First-principles data

With r2SCAN, we obtain for Ir2B [Fdd2] a cell volume (Z = 16) of 585.1 Å³ and a volume per atom of 12.19 Å³.
Calculations on lanthanum platinum nickel nitride (La2PtNiN) [P4/mmm, tetragonal] with optB86b-vdW yield a cell volume of 97.27 Å³ and a number of formula units Z of 1.
With r2SCAN, we obtain for strontium beryllium aluminum oxide (Sr2Be3Al2O8) [Pmn21, orthorhombic] a cell volume of 329.7 Å³ and a number of formula units Z of 2.
Calculations on Tl4TeO5 [P-1] with r2SCAN+rVV10 yield a cell volume (20 atoms) of 360.2 Å³.
Calculations on Li2ZrTeO6 [R3] with r2SCAN+D3(BJ)-ATM+SOC yield a cell volume (hexagonal axes) of 318.6 Å³ and a number of formula units Z of 3.
Calculations on BiSbI6 [R3, rhombohedral] with PET-MAD-S 1.6+D3(BJ) (machine-learned potential) yield a cell volume (hexagonal axes) of 997.1 Å³ and a number of formula units Z of 3.
With PBEsol, we obtain for SrNi2Si [Pmmn] a cell volume of 143.9 Å³, a number of formula units Z of 2 and a volume per atom of 17.99 Å³.
With HSEsol, we obtain for barium cadmium zinc selenide (BaCd17Zn18Se36) [I-42m, tetragonal] a cell volume of 3650 Å³ and a number of formula units Z of 2.
Calculations on intermetallic CaLaCuGa [F-43m, cubic] with r2SCAN+SOC yield a cell volume of 392.5 Å³ and a number of formula units Z of 4.
Calculations on intermetallic ThCo2Be2 [I4/mmm, tetragonal] with PBE yield a cell volume (10 atoms) of 136.9 Å³.
With PBEsol, we obtain for titanium gold zinc silicide (TiAuZnSi) [Pmmm, orthorhombic] a cell volume of 59.49 Å³ and a number of formula units Z of 1.
Calculations on ZrSiO4 [P321, trigonal] with PET-MAD-S 1.6+D3(BJ) (machine-learned potential) yield a cell volume (12 atoms) of 240.2 Å³.
Calculations on magnesium hafnium nitride (MgHf2N3) [P-3m1, trigonal] with r2SCAN yield a cell volume (Z = 1) of 67.86 Å³ and a volume per atom of 11.31 Å³.
With r2SCAN+D3(BJ), we obtain for intermetallic Ir3Zn [I4/mmm, tetragonal] a cell volume (8 atoms) of 110.5 Å³ and a volume per atom of 13.81 Å³.
Calculations on CuAu-ordered Ga2PAs with GFN1-xTB (tight binding) yield a cell volume of 92.71 Å³, a number of formula units Z of 1 and a volume per atom of 23.18 Å³.
With r2SCAN, we obtain for In4AlGaP3As3 [Cm, monoclinic] a cell volume (Z = 2) of 603.5 Å³.
With SevenNet-0+D3(BJ) (machine-learned potential), we obtain for lanthanum scandium tantalum oxide (La2ScTaO7) [Cmmm, orthorhombic] a cell volume of 312.7 Å³, a number of atoms in the cell of 22 and a volume per atom of 14.21 Å³.
Calculations on HfSTe [P3m1, trigonal] with rev-vdW-DF2 yield a cell volume of 78.70 Å³, a number of atoms in the cell of 3 and a volume per atom of 26.23 Å³.
Calculations on cesium calcium hydride (Cs2CaH4) [I4/mmm, tetragonal] with r2SCAN yield a cell volume (Z = 2) of 327.1 Å³.
With r2SCAN, we obtain for nickel rhodium sulfide (NiRh7S12) [P1, triclinic] a cell volume of 312.8 Å³ and a number of atoms in the cell of 20.
With SevenNet-l3i5 (machine-learned potential), we obtain for MgBiSbO6 [P42nm, tetragonal] a cell volume of 225.7 Å³ and a number of formula units Z of 2.
Calculations on NbPd3 [P63/mmc] with vdW-DF3-opt2 yield a cell volume of 122.5 Å³, a number of formula units Z of 2 and a volume per atom of 15.31 Å³.
Calculations on Cu2ZnSnS3Se [C2, monoclinic] with SevenNet-l3i5+D3(BJ) (machine-learned potential) yield a cell volume (Z = 4) of 650.9 Å³.
Calculations on Sn2Si3GeP8 [Pm, monoclinic] with r2SCAN yield a cell volume of 317.1 Å³ and a number of formula units Z of 1.
With r2SCAN, we obtain for intermetallic MnFePt2Ni8 [C2/m, monoclinic] a cell volume (24 atoms) of 283.2 Å³.
With r2SCAN, we obtain for Li8WSe3O16 [P2, monoclinic] a cell volume (Z = 1) of 277.9 Å³ and a volume per atom of 9.924 Å³.
Calculations on CuP4S3Br [Cmce, orthorhombic] with r2SCAN+rVV10 yield a cell volume (72 atoms) of 1670 Å³ and a volume per atom of 23.20 Å³.
With r2SCAN, we obtain for FeCoB [Fmmm] a cell volume (24 atoms) of 211.7 Å³.
Calculations on strontium niobium oxide (SrNb6O16) [Amm2, orthorhombic] with r2SCAN yield a cell volume of 593.9 Å³ and a number of formula units Z of 2.
With HSE06, we obtain for SrGe2Br6 [Pa-3, cubic] a cell volume (Z = 4) of 1570 Å³ and a volume per atom of 43.62 Å³.
With r2SCAN, we obtain for CsCuC4O4 [Cm, monoclinic] a cell volume of 350.0 Å³ and a number of formula units Z of 2.
Calculations on intermetallic W2NiPt [Pmmm, orthorhombic] with r2SCAN+rVV10 yield a cell volume (Z = 1) of 56.50 Å³.